formula & space group & functional & result \\
\hline
CdZnTe2 & I4/mcm & PET-OMAD-S (machine-learned potential) & cell volume (16 atoms) 395.7 Å³ \\
Au2Ag5 & I4/mmm & HSE06 & cell volume 247.0 Å³; number of formula units Z 2; volume per atom 17.64 Å³ \\
SiSn & F-43m & PBEsol & cell volume 215.8 Å³; number of formula units Z 4 \\
HfNb2TiC4 & R3m & r2SCAN & cell volume (hexagonal axes) 270.7 Å³; number of formula units Z 3 \\
AgCaPO4 & I-4 & vdW-DF-cx & cell volume (14 atoms) 229.6 Å³ \\
CrAg2NaCl6 & P2_1/c & r2SCAN+U & cell volume 437.0 Å³; number of formula units Z 2 \\
InTaI6 & R-3 & r2SCAN & cell volume (hexagonal axes) 1007 Å³; number of formula units Z 3 \\
B2Al4P3As3 & P3m1 & r2SCAN+D4 & cell volume 222.4 Å³; number of atoms in the cell 12 \\